Calculations on zero-dimensional perovskite PbCs$_{4}$Br$_{6}$ with r2SCAN+rVV10 yield a vibrational free energy (50 K) of 10 meV/atom, a vibrational free energy (100 K) of -2 meV/atom, a vibrational free energy (200 K) of -42 meV/atom, a vibrational free energy (298 K) of -93 meV/atom, a vibrational free energy (600 K) of -297 meV/atom and a vibrational free energy (1000 K) of -628 meV/atom.

Calculations on PbSH$_{2}$ [Cm, monoclinic] with rev-vdW-DF2 yield a lowest optical phonon at the zone centre (negative if imaginary) of -77.79 cm⁻¹.

Calculations on Mo$_{2}$W$_{2}$S$_{7}$Se [P3m1, trigonal] with PET-OMAD-S+D3(BJ) (machine-learned potential) yield a bulk modulus of 81 GPa.

Calculations on AcBaON [Pca2$_{1}$, orthorhombic] with r2SCAN+rVV10 yield a field gradient Vzz (Ba) of 2.26 ×10²¹ V/m², a field gradient's asymmetry (Ba) of 0.89, a quadrupole coupling size (Ba) of 12.9 MHz, a highest NQR line (Ba) of 7.26 MHz, a field gradient Vzz (Ac) of 4.52 ×10²¹ V/m² and a field gradient's asymmetry (Ac) of 0.65.